Calculated properties

| Crystal | Space group | System | experiment | Method | Remark | Result |
|---|---|---|---|---|---|---|
| Ca2MgPt7P3 | I-4m2 | - | - | r2SCAN | - | number of electrons in occupied 5d states per Pt atom 9.0; occupied Pt 5d band center relative to the Fermi level -3.73 eV; number of electrons in occupied 3p states per P atom 3.8; occupied P 3p band center relative to the Fermi level -4.95 eV |
| Mg2SSe | I-42d | - | - | HSE06 | - | calculated E_g^dir 3.945 eV |
| BeHgS2 | R3m | substitutional antimony impurity at the mercury site, 1 of 13 replaced | - | PET-OMAD-S+D3(BJ) (machine-learned potential) | - | substitution energy 0.2 eV |
| NiPdZn2As2 | P-4m2 | -0.75% uniaxial strain along [100] | - | PET-OMat-S (machine-learned potential) | - | wavenumber of the lowest-lying optical phonon at the Brillouin zone centre (negative if imaginary) 63.10 cm⁻¹ |
| Hf2Pd2Al | P4/mbm | - | - | r2SCAN | - | V_zz(Hf) 17.2 ×10²¹ V/m²; Hf quadrupolar asymmetry parameter η_Q 0.47; Hf NQCC (absolute value) 1399 MHz; max. NQR freq. (Hf) 293 MHz; V_zz(Pd) 11.3 ×10²¹ V/m²; Pd quadrupolar asymmetry parameter η_Q 0.37 |
| LaMgB | Cmcm | - | - | r2SCAN | - | R at λ = 450 nm 53 %; R at λ = 550 nm 60 %; R at λ = 633 nm 61 %; R at λ = 650 nm 62 % |
| La2MgO2Se2 | P-4m2 | 300 K | - | r2SCAN | - | phonon frequency below which 50% of the heat is carried 71 cm⁻¹; phonon frequency below which 90% of the heat is carried 331 cm⁻¹ |
| LaAcN2 | R-3m | - | - | r2SCAN | - | mean atoms-in-molecules (AIM) charge on La 1.83 e; mean atoms-in-molecules (AIM) charge on Ac 1.92 e; mean atoms-in-molecules (AIM) charge on N -1.87 e |
| Ge(110) covered by CuGaSe2(110) | - | - | - | r2SCAN+rVV10 | this method missed its lab check | conduction band offset E_c(CuGaSe2) − E_c(Ge) -0.27 eV |
| a-C (ρ = 3.079 g/cm³) | - | - | - | r2SCAN+rVV10 | a learned potential made the glass | Cahill-Pohl minimum thermal conductivity at 300 K 1.8 W/m·K; glass-limit thermal conductivity from Cahill's formula for T ≫ Θ_D 5.7 W/m·K; longitudinal acoustic (LA) sound velocity v_LA 15.8 km s⁻¹; transverse speed of sound 10.0 km s⁻¹ |
| Sr3Al2Ge4 | C2/m | neutral strontium vacancy, 4i site at (0.4, 0, 0.31), Sr-rich conditions | - | r2SCAN | - | energy of formation with atoms fixed at their unrelaxed positions 2.80 eV; change in net magnetisation 0.0 μ_B |
| SrCaV2O6 | Pmc2_1 | - | - | r2SCAN | the magnetic order is undecided | net magnetic moment μ 0.2 Bohr magnetons per atom |
| LaPd3(111) on a Zr(0001) substrate | - | - | - | r2SCAN+rVV10 | - | W_sep 3.20 J/m^2; shortest distance across the interface 2.65 Å; work function of LaPd3 minus that of Zr -0.752 eV |
| Na2VO(P2O7) | P4bm | - | - | r2SCAN+U | - | mean Bader atomic volume of sodium 9.8 Å³; mean Bader atomic volume of vanadium 7.9 Å³; mean Bader atomic volume of phosphorus 3.0 Å³; mean Bader atomic volume of oxygen 16.6 Å³ |
| Sr2PtGa3 | P-6m2 | - | - | r2SCAN | - | mean atoms-in-molecules (AIM) charge on Sr 1.40 e; mean atoms-in-molecules (AIM) charge on Pt -1.54 e; mean atoms-in-molecules (AIM) charge on Ga -0.42 e |
| SrCO3 (strontium carbonate) | R3m | under uniaxial strain of +2% in the [1-100] direction, other dimensions fixed | unstrained SrCO3 (Pnma): refractive index 1.61 (at 589 nm) | PBEsol | - | wavenumber of the lowest-lying optical phonon at the Brillouin zone centre (negative if imaginary) 102.1 cm⁻¹; average ε_∞ 2.882; n_∞ (orientational average) 1.698 |
| Mg4Mn5Te3O18 | C2/c | (10-1) surface | - | r2SCAN+U | may be polar | surface formation energy 1.0 J/m^2 |
| CaAlAsO | P6_3mc | - | - | r2SCAN | - | single-axis rms displacement u_rms (Ca, 298 K) 0.092 Å; single-axis rms displacement u_rms (Al, 298 K) 0.083 Å; single-axis rms displacement u_rms (As, 298 K) 0.082 Å; single-axis rms displacement u_rms (O, 298 K) 0.092 Å |
| α-germanium selenide | - | - | - | derived from AMSET without the carriers' screening of phonons (r2SCAN's bands fitted to HSE06's, with spin-orbit coupling), and from the phonons' Boltzmann equation (r2SCAN+D4) | - | peak dimensionless figure of merit for electron carriers at 300 K with the calculated phonon thermal conductivity κ_ph 0.185 |
| BaDy2NiO5 | Immm | - | - | r2SCAN+U | - | mean atoms-in-molecules (AIM) charge on Ba 1.55 e; mean atoms-in-molecules (AIM) charge on Dy 2.13 e; mean atoms-in-molecules (AIM) charge on Ni 1.25 e; mean atoms-in-molecules (AIM) charge on O -1.41 e |
| Bi2Te2S | P2_1/m | conduction electrons | - | HSE06 with spin–orbit coupling | - | peak relaxation-time-normalized power factor at 300 K with S at least 100 μV K⁻¹ in absolute value 17 ×10¹⁰ W/(m K² s) |
| GaSb(110) on a MgO(100) substrate | - | - | - | r2SCAN+rVV10 | - | W_sep 0.273 J/m^2; shortest distance across the interface 3.26 Å; interface dipole 0.104 eV |
| Mg3RhBi | Pm | - | - | r2SCAN | - | bare conduction-electron plasma energy E_p 3.50 eV; smallest principal Drude plasma energy ħω_p 2.10 eV; lowest plasmon energy 13.33 eV; −ε′/ε″ (633 nm) 0.17; solar-weighted absorptance of an optically thick sample 40 %; VLT (10 nm film) 24 % |
| Ti4SiN3 | P63/mmc | - | - | r2SCAN | - | V_zz(Si) -7.90 ×10²¹ V/m²; Si quadrupolar asymmetry parameter η_Q 0.00 |
| La2Hf2O7(110) on a LaGaO3(001) substrate | - | - | - | r2SCAN+rVV10 | - | W_sep 1.07 J/m^2; shortest distance across the interface 2.03 Å; interface dipole -0.59 eV |
| C3H4N2S | Pbca | - | - | r2SCAN+rVV10 shifted to the HSE06 gap | - | n(0) 1.86; high-frequency dielectric constant 3.45; real part of the complex refractive index at 589 nm 1.91; long-wavelength birefringence 0.094; birefringence at 589 nm 0.094; Abbe no. 23 |
| orthorhombic CaNbO3 | - | - | - | anisotropic Eliashberg theory in r2SCAN | - | superconducting transition temperature from anisotropic Eliashberg theory in r2SCAN, including any correction for spin-orbit coupling 0.2 K |
| Ca2MnIr3Ga4 | P-4m2 | - | - | r2SCAN | - | Mn NQCC (absolute value) 42.7 MHz; max. NQR freq. (Mn) 12.7 MHz |
| RbOsOCl4 | C2/m | - | - | HSE06 | - | calculated E_g^dir 1.50 eV |
| Sc4HfAg | P4/mmm | - | - | r2SCAN | - | ρ_0 × λ (∥ c) 23.10 10⁻¹⁶ Ω m² |
| Mg2Sn5S5Se2 | R3m | - | - | MS2 | - | density of states N(E) averaged over approximately E_F ± 0.4 eV 0.063 states/eV per atom |
| (100)-oriented Co5Ag3 surface | Imm2 | 5.3 Å thick film | - | r2SCAN | - | workfunction 4.2 eV |